{"formula": "Y8Ag2Zn", "sg": "C2/m", "xc": "DFT-r2SCAN", "magnetic moment [μB/formula unit]": 0.68}
{"formula": "Cu₈Bi", "sg": "P3̄", "xc": "DFT-r2SCAN", "magnetic moment [μB/formula unit]": 0.00}
{"formula": "VGaO₃", "sg": "R3c", "xc": "DFT-PBEsol", "magnetic moment [μB/formula unit]": 2.0}
{"formula": "OsAl₂", "sg": "P6₂22", "xc": "DFT-r2SCAN", "magnetic moment [μB/formula unit]": 0.00}
{"formula": "MgIn₂S₄", "sg": "Pnma", "xc": "r2SCAN+rVV10", "magnetic moment [μB/formula unit]": 0.00}
{"formula": "SnGeP₄", "sg": "Pnma", "xc": "r2SCANh", "magnetic moment [μB/formula unit]": 0.00}
{"formula": "Ta2NbC3", "sg": "Immm", "xc": "DFT-r2SCAN", "magnetic moment [μB/formula unit]": 0.00}
{"formula": "MnRuSn₄", "sg": "I422", "xc": "DFT-PBEsol", "remark": "other calculations of this phase find no net moment", "magnetic moment [μB/formula unit]": 2.94}
{"formula": "SrSiN₂", "sg": "P2₁/c", "xc": "r2SCAN+rVV10", "magnetic moment [μB/formula unit]": 0.00}
{"formula": "RbNaSb₂S₄", "sg": "P2/c", "xc": "r2SCAN+rVV10", "magnetic moment [μB/formula unit]": 0.00}
{"formula": "Ho₂Sc₃Se₂S₄", "sg": "C2/m", "xc": "revTPSS", "remark": "4f moments left out", "magnetic moment [μB/formula unit]": 0.00}
{"formula": "V₂ReRu₉", "sg": "R3m", "xc": "DFT-r2SCAN", "magnetic moment [μB/formula unit]": 0.00}
{"formula": "MnIr2Au", "sg": "Pmm2", "xc": "DFT (LDA)", "remark": "not the ground state", "magnetic moment [μB/formula unit]": 3.09}
{"formula": "Rh₃PdIn₄", "sg": "Im3̄m", "xc": "r2SCAN+rVV10", "remark": "the magnetic order is undecided", "magnetic moment [μB/formula unit]": 0.00}
{"formula": "NaLa₄FeO₈", "sg": "Cmmm", "xc": "DFT-r2SCAN", "magnetic moment [μB/formula unit]": 0.00}
{"formula": "C15 ZrMn₂", "xc": "DFT-PBE", "magnetic moment [μB/formula unit]": 1.51}
{"formula": "ThOTe", "sg": "P4/nmm", "xc": "DFT-PBE", "magnetic moment [μB/formula unit]": 0.00}
{"formula": "Mg₄ZnO₅", "sg": "I4/m", "xc": "DFT-r2SCAN", "magnetic moment [μB/formula unit]": 0.00}
{"formula": "Sr₂HfRuO₆", "sg": "P4/mbm", "xc": "DFT-r2SCAN", "remark": "another spin order may be lower", "magnetic moment [μB/formula unit]": 2.00}
{"formula": "Ca₂PdH₄", "sg": "I4/mmm", "xc": "r2SCAN+rVV10", "magnetic moment [μB/formula unit]": 0.00}
{"formula": "InAsTe3", "sg": "P21/m", "xc": "rev-vdW-DF2", "magnetic moment [μB/formula unit]": 0.00}
{"formula": "RbCaU2S4", "sg": "R-3m", "xc": "DFT-PBE", "magnetic moment [μB/formula unit]": 5.96}
{"formula": "NaTl₂WF₆", "sg": "Fm3̄m", "xc": "DFT-r2SCAN", "magnetic moment [μB/formula unit]": 3.0}
{"formula": "Zn₂SiTe₄", "sg": "I4̄", "xc": "HSEsol", "magnetic moment [μB/formula unit]": 0.00}